Calculated properties

DFT (r2SCAN) predicts that BaSrCa2Pt (space group P4/mmm) has a states at the Fermi level of 0.66 per eV per atom.